At the r²SCAN level, MoAl4 in Cm shows a unit-cell volume of 474.1 Å³ and a number of atoms in the cell of 30.
At the MS2 level, body-centered cubic molybdenum shows a unit-cell volume (2 atoms) of 31.16 Å³.
At the GGA-PBEsol level, InB3N4 in Amm2 shows a unit-cell volume of 155.0 Å³, a number of formula units Z of 2 and a volume per atom of 9.688 Å³.
According to GGA-PBEsol, GaAlAs2Sb4 in Cm has a unit-cell volume (16 atoms) of 391.7 Å³.
At the r2SCAN+rVV10 level, half-Heusler MgNiSb in F-43m shows a unit-cell volume of 217.4 Å³, a number of atoms in the cell of 12 and a volume per atom of 18.12 Å³.
At the GGA-PBEsol level, HfAg in P4/nmm shows a unit-cell volume (Z = 2) of 75.32 Å³.
At the PET-MAD-S 1.6 (machine-learned potential) level, Ga2Al4N3P3 in P3m1 shows a unit-cell volume (Z = 1) of 180.6 Å³.
At the r2SCAN+rVV10 level, NpI2Br in C2/m shows a unit-cell volume of 335.7 Å³ and a number of formula units Z of 2.
At the r²SCAN level, alpha-cadmium diphosphide shows a unit-cell volume of 280.7 Å³ and a number of atoms in the cell of 12.
According to AM05, Lu2O3 (lutetia) in R-3 has a unit-cell volume (hexagonal axes) of 418.1 Å³ and a number of atoms in the cell of 30.
According to GGA-PBE, Cs2CrBr2Cl2 in Cmce has a unit-cell volume (Z = 4) of 1007 Å³.
According to r²SCAN, Nb3InC in Cmcm has a unit-cell volume of 327.4 Å³ and a number of formula units Z of 4.
At the r²SCAN level, SrCaMgTe3 in C2/c shows a unit-cell volume of 773.4 Å³, a number of atoms in the cell of 24 and a volume per atom of 32.22 Å³.
According to r2SCAN+rVV10, BaMgBiSb in P4/nmm has a unit-cell volume of 265.5 Å³ and a number of atoms in the cell of 8.
According to LDA, ScAlO3 (scandium aluminate) in R32 has a unit-cell volume (hexagonal axes) of 294.5 Å³ and a number of formula units Z of 6.
At the GGA-PBEsol level, LaLuNi2Sn in Cmmm shows a unit-cell volume (20 atoms) of 394.5 Å³.
According to r2SCANh, Bi2Ti5Sn17O48 in P1 has a unit-cell volume (Z = 1) of 853.9 Å³ and a volume per atom of 11.86 Å³.
At the PET-OMat-S (machine-learned potential) level, PtPd2NiGe4 in Pm shows a unit-cell volume (8 atoms) of 128.1 Å³ and a volume per atom of 16.01 Å³.
According to HSE06, HfNiSi2 in P4/nmm has a unit-cell volume (Z = 2) of 118.3 Å³.
According to r2SCAN+U, at 300 K with vibrations, rutile nickel(II) fluoride in P4_2/mnm has a unit-cell volume (Z = 2) of 67.56 Å³.
According to r2SCAN+rVV10, La2SbSe in R-3m has a unit-cell volume (hexagonal axes) of 376.8 Å³ and a number of atoms in the cell of 12.
According to r²SCAN, Hf3Zr2C2 in Cm has a unit-cell volume (84 atoms) of 1457 Å³.
At the HSE06 level, MnIrSn in F-43m shows a unit-cell volume (12 atoms) of 234.8 Å³ and a volume per atom of 19.57 Å³.
According to r2SCAN+rVV10, KTlSe in R3m has a unit-cell volume (hexagonal axes) of 304.3 Å³ and a number of atoms in the cell of 9.
At the r2SCAN+rVV10 level, CsRhTe2 in P6_3/mmc shows a unit-cell volume (8 atoms) of 242.8 Å³.
According to GGA-PBEsol, RbPrO2 in R-3m has a unit-cell volume (hexagonal axes, Z = 3) of 217.5 Å³ and a volume per atom of 18.12 Å³.
At the r²SCAN level, TiIrBe2 in Fm-3m shows a unit-cell volume (Z = 4) of 181.1 Å³.
According to r²SCAN, LuNiP2 in P4/nmm has a unit-cell volume of 124.3 Å³, a number of atoms in the cell of 8 and a volume per atom of 15.54 Å³.
According to PET-OMat-S (machine-learned potential), Co4CdInGe4 in C2/m has a unit-cell volume of 309.9 Å³ and a number of atoms in the cell of 20.
According to r²SCAN, Sr2CePtO6 in P21/c has a unit-cell volume of 282.4 Å³ and a number of formula units Z of 2.
According to r²SCAN, TiCoAl2 in R-3m has a unit-cell volume (hexagonal axes, Z = 3) of 174.6 Å³.
According to PET-MAD-S 1.6 (machine-learned potential), La6As2SbBi3 in C2/m has a unit-cell volume of 812.2 Å³ and a number of atoms in the cell of 24.